Ta2BeNb3 (#166) by PET-OMat-S (machine-learned potential) -> lowest optical phonon at the zone centre (negative if imaginary) 90.05 cm⁻¹
Ga2Se2S (Cm), -4.5% biaxial strain in the (100) plane, other dimensions held by PET-OMAD-S+D3(BJ) (machine-learned potential) -> lowest optical phonon at the zone centre (negative if imaginary) 48.38 cm⁻¹
LaGaSe2 (#4) by PET-OMAD-S (machine-learned potential) -> lowest optical phonon at the zone centre (negative if imaginary) 24.82 cm⁻¹
ordered Hg0.5Zn0.5Se (#115), under 4.5 GPa by DFT (PBEsol) -> lowest optical phonon at the zone centre (negative if imaginary) 23.41 cm⁻¹
Mg2Cu3In (#65) by DFT (PBEsol) -> lowest optical phonon at the zone centre (negative if imaginary) 53.50 cm⁻¹
ReWS3Se (#156) by rVV10 -> lowest optical phonon at the zone centre (negative if imaginary) 16.87 cm⁻¹
ordered Sc0.4In0.4Al0.2N (#160) by r2SCAN meta-GGA -> lowest optical phonon at the zone centre (negative if imaginary) 85.96 cm⁻¹, mean electronic relative permittivity 7.638, long-wavelength refractive index (mean over directions) 2.764, birefringence (extraordinary less ordinary index) -0.027
W2IrPt (#47) by PET-OMat-S (machine-learned potential) -> lowest optical phonon at the zone centre (negative if imaginary) 102.3 cm⁻¹
HfGeO4 (Cmmm) by DFT (PBEsol) -> lowest optical phonon at the zone centre (negative if imaginary) 127.7 cm⁻¹, mean electronic relative permittivity 4.686, long-wavelength refractive index (mean over directions) 2.165
SrPtAuZn (#160) by DFT (PBEsol) -> lowest optical phonon at the zone centre (negative if imaginary) 79.96 cm⁻¹
LaPdBi2 (P4/nmm) by N12 -> lowest optical phonon at the zone centre (negative if imaginary) 22.96 cm⁻¹
Y3GaO6 (#36) by DFT (PBEsol) -> lowest optical phonon at the zone centre (negative if imaginary) 91.49 cm⁻¹